Simulation summary

Task: estimate the GFN1-xTB (tight binding) result for In3Al3P5Sb (P3m1).
Answer: unit cell volume (Z = 1) 290.9 Å³

Task: estimate the GGA-PBEsol result for GeSi2 (P-3m1).
Answer: unit cell volume (6 atoms) 126.0 Å³ and volume per atom 21.00 Å³

Q: What does r2SCAN meta-GGA give for Hf3NbN4 (Pmmm)?
A: The unit cell volume is 90.58 Å³ and the number of formula units Z is 1.

Task: estimate the r2SCAN meta-GGA result for YAsTe (Pnma).
Answer: unit cell volume 307.9 Å³ and number of formula units Z 4

Q: What does r²SCAN+rVV10 give for KBr3 (Pnnm)?
A: The unit cell volume (Z = 2) is 289.8 Å³.

Q: What does r2SCAN meta-GGA give for Li2SiSe2S (Cc)?
A: The unit cell volume is 521.4 Å³, the number of atoms in the cell is 24 and the volume per atom is 21.73 Å³.

Q: What does GGA-PBE give for B4 ZnO?
A: The unit cell volume is 49.64 Å³ and the number of atoms in the cell is 4.

Q: What does GGA-PBEsol give for Hf6Co4Cu5Au (Amm2)?
A: The unit cell volume is 486.6 Å³ and the number of formula units Z is 2.

Q: What does r2SCAN meta-GGA give for Tl3Al2F9 (R3m)?
A: The unit cell volume (hexagonal axes, Z = 3) is 667.4 Å³.

Task: estimate the AM05 result for LiOH (P4/nmm).
Answer: unit cell volume 57.90 Å³ and number of formula units Z 2

Q: What does r²SCAN+rVV10 give for ZrSn2O6 (Pbcn)?
A: The unit cell volume is 432.0 Å³, the number of formula units Z is 4 and the volume per atom is 12.00 Å³.

Q: What does SevenNet-l3i5 (machine-learned potential) give for Y2LuScO6 (R3)?
A: The unit cell volume (hexagonal axes, Z = 3) is 446.6 Å³ and the volume per atom is 14.89 Å³.

Q: What does PET-MAD-S 1.6 (machine-learned potential) give for cubic K2PtBr6 (Fm-3m)?
A: The unit cell volume is 1119 Å³, the number of atoms in the cell is 36 and the volume per atom is 31.07 Å³.

Task: estimate the r2SCAN meta-GGA result for NaCuHfSe3 (Pnma).
Answer: unit cell volume 534.2 Å³ and number of formula units Z 4

Task: estimate the HSE06 hybrid DFT result for PbZrO3 (P21/c).
Answer: unit cell volume (20 atoms) 300.5 Å³

Task: estimate the r2SCAN meta-GGA result for Mg2TiSiN4 (Pmn21).
Answer: unit cell volume (16 atoms) 183.3 Å³ and volume per atom 11.46 Å³

Task: estimate the PET-OMat-S (machine-learned potential) result for CoPtRu2Si5 (P3m1).
Answer: unit cell volume 133.6 Å³ and number of formula units Z 1

Q: What does r2SCAN meta-GGA give for Li2MgHgN2 (R3m)?
A: The unit cell volume (hexagonal axes) is 210.4 Å³, the number of formula units Z is 3 and the volume per atom is 11.69 Å³.

Q: What does GGA-PBEsol give for Ag2SO2 (Fdd2)?
A: The unit cell volume is 572.4 Å³ and the number of atoms in the cell is 40.

Task: estimate the GGA-PBEsol result for NaCuBrI (P3m1).
Answer: unit cell volume 120.3 Å³ and number of atoms in the cell 4

Task: estimate the GGA-PBEsol result for Ag2LuBiTe4 (P2/m).
Answer: unit cell volume 220.8 Å³ and number of formula units Z 1

Task: estimate the r2SCAN meta-GGA result for InSbSe2 (C2/c).
Answer: unit cell volume (16 atoms) 442.2 Å³ and volume per atom 27.64 Å³

Q: What does MACE-MPA-0 (machine-learned potential) give for Na2ThP2 (P-3m1)?
A: The unit cell volume (5 atoms) is 124.0 Å³ and the volume per atom is 24.80 Å³.

Task: estimate the GGA-PBEsol result for Cd2SeTe (R3m).
Answer: unit cell volume (hexagonal axes, 12 atoms) 370.3 Å³

Task: estimate the r2SCAN meta-GGA result for Cr2MoWN4 (P2/m).
Answer: unit cell volume 72.48 Å³ and number of formula units Z 1

Q: What does PET-MAD-S 1.6 (machine-learned potential) give for Ge4Sn5SiC6 (Cm)?
A: The unit cell volume is 535.5 Å³, the number of atoms in the cell is 32 and the volume per atom is 16.73 Å³.

Q: What does GGA-PBEsol give for Ti2VC2Si (P63mc)?
A: The unit cell volume (12 atoms) is 134.2 Å³.

Task: estimate the r²SCAN+rVV10 result for InThMo2N5 (R3).
Answer: unit cell volume (hexagonal axes) 2132 Å³ and number of atoms in the cell 162

Q: What does r²SCAN+rVV10 give for BaPtTl2 (R-3m)?
A: The unit cell volume (hexagonal axes, 12 atoms) is 347.0 Å³.

Q: What does r2SCAN meta-GGA give for CsMnHfAsS2 (Cmcm)?
A: The unit cell volume (Z = 4) is 627.6 Å³ and the volume per atom is 26.15 Å³.

Q: What does GGA-PBEsol give for wurtzite CdS (P63mc)?
A: The unit cell volume (4 atoms) is 100.3 Å³.

Q: What does MS-PBEl give for BAs (Fm-3m)?
A: The unit cell volume (8 atoms) is 96.50 Å³.